Calculated properties

Na2Mg2Si2O7 [P-31m]; r²SCAN; ρ_calc 3.16 g/cc; cohesive energy 5.47 eV/atom
Pb3CrO6 [No. 36]; r²SCAN; ρ_calc 7.37 g/cc; energy above the convex hull of competing phases 20 meV atom⁻¹; cohesive energy 4.46 eV/atom
amorphous (Ta2O5)0.351(GeO2)0.649; r2SCAN+rVV10 (remark: a learned potential made the glass); density d 5.78 g/cc
Ca12V7WO32 [No. 1]; r²SCAN; ρ_calc 3.84 g/cc; cohesive energy 6.05 eV/atom